Tl2MnBr4Cl (P4/mmm) was studied in r²SCAN+U+rVV10, where its formation energy equals -0.98 eV/atom.

SrBi2O4 (R-3m) (+1.5% uniaxial strain along [11-20]) was studied in CHGNet 0.3.0+D3(BJ) (machine-learned potential), where its lowest optical phonon at the zone centre (negative if imaginary) equals 39.19 cm⁻¹.